Simulation summary

Calculations on Au$_{4}$AgMg$_{2}$Ba (space group R$\bar{3}$m) with r2SCAN meta-GGA yield a Ba 5d PDOS at E$_{F}$ (states/eV/Ba atom) of 0.53, an Ag 4d PDOS at E$_{F}$ (states/eV/Ag atom) of 0.026 and an Au 5d PDOS at E$_{F}$ (states/eV/Au atom) of 0.041.
With r2SCAN meta-GGA, we obtain for AlSc$_{2}$La (space group P4/mmm) a La 5d PDOS at E$_{F}$ (states/eV/La atom) of 0.81, a La 4f PDOS at E$_{F}$ (states/eV/La atom) of 0.13, a Sc 3d PDOS at E$_{F}$ (states/eV/Sc atom) of 0.78 and an Al 3p PDOS at E$_{F}$ (states/eV/Al atom) of 0.15.
With r2SCAN meta-GGA, we obtain for Mg2Rh3In3 (space group Immm) a Rh 4d PDOS at E$_{F}$ (states/eV/Rh atom) of 0.43, an In 5s PDOS at E$_{F}$ (states/eV/In atom) of 0.052 and an In 5p PDOS at E$_{F}$ (states/eV/In atom) of 0.24.
With r2SCAN meta-GGA, we obtain for Zr4TiCo (space group P4/mcc) a Zr 4d PDOS at E$_{F}$ (states/eV/Zr atom) of 0.94, a Ti 3d PDOS at E$_{F}$ (states/eV/Ti atom) of 0.86 and a Co 3d PDOS at E$_{F}$ (states/eV/Co atom) of 0.42.
With r2SCAN meta-GGA, we obtain for Rh$_{2}$PdTe$_{4}$ (space group C2/m) a Pd 4d PDOS at E$_{F}$ (states/eV/Pd atom) of 0.50, a Rh 4d PDOS at E$_{F}$ (states/eV/Rh atom) of 0.38, a Te 5s PDOS at E$_{F}$ (states/eV/Te atom) of 0.039 and a Te 5p PDOS at E$_{F}$ (states/eV/Te atom) of 0.42.
With r2SCAN meta-GGA, we obtain for VTa$_{3}$S$_{6}$ (space group P6$_{3}$22) a Ta 5d PDOS at E$_{F}$ (states/eV/Ta atom) of 0.061, a V 3d PDOS at E$_{F}$ (states/eV/V atom) of 0.26 and a S 3p PDOS at E$_{F}$ (states/eV/S atom) of 0.019.
With r2SCAN meta-GGA, we obtain for Ga$_{3}$InAg$_{4}$La$_{2}$ (space group P$\bar{4}$m2) a Ga 4p PDOS at E$_{F}$ (states/eV/Ga atom) of 0.71.
With r2SCAN meta-GGA, we obtain for YRhIrGa2 (space group I-4m2) an Y 4d PDOS at E$_{F}$ (states/eV/Y atom) of 0.54, a Rh 4d PDOS at E$_{F}$ (states/eV/Rh atom) of 0.28, an Ir 5d PDOS at E$_{F}$ (states/eV/Ir atom) of 0.32, a Ga 4s PDOS at E$_{F}$ (states/eV/Ga atom) of 0.039 and a Ga 4p PDOS at E$_{F}$ (states/eV/Ga atom) of 0.32.
With r2SCAN meta-GGA, we obtain for Sn$_{4}$CuNi$_{3}$Ca$_{2}$ (space group P$\bar{4}$m2) a Ca 3d PDOS at E$_{F}$ (states/eV/Ca atom) of 0.38, a Ni 3d PDOS at E$_{F}$ (states/eV/Ni atom) of 0.52, a Cu 3d PDOS at E$_{F}$ (states/eV/Cu atom) of 0.12, a Sn 5s PDOS at E$_{F}$ (states/eV/Sn atom) of 0.037 and a Sn 5p PDOS at E$_{F}$ (states/eV/Sn atom) of 0.45.
Calculations on Sc3Rh4Sb (space group R-3m) with r2SCAN meta-GGA yield a Sc 3d PDOS at E$_{F}$ (states/eV/Sc atom) of 0.28, a Rh 4d PDOS at E$_{F}$ (states/eV/Rh atom) of 0.81, a Sb 5s PDOS at E$_{F}$ (states/eV/Sb atom) of 0.030 and a Sb 5p PDOS at E$_{F}$ (states/eV/Sb atom) of 0.63.
Calculations on Co2RhSi2 (space group P4/mbm) with r2SCAN meta-GGA yield a Co 3d PDOS at E$_{F}$ (states/eV/Co atom) of 0.80, a Rh 4d PDOS at E$_{F}$ (states/eV/Rh atom) of 1.10 and a Si 3p PDOS at E$_{F}$ (states/eV/Si atom) of 0.15.
Calculations on PdIr$_{2}$Y$_{3}$ (space group Cmmm) with r2SCAN meta-GGA yield an Y 4d PDOS at E$_{F}$ (states/eV/Y atom) of 0.33, an Ir 5d PDOS at E$_{F}$ (states/eV/Ir atom) of 0.29 and a Pd 4d PDOS at E$_{F}$ (states/eV/Pd atom) of 0.17.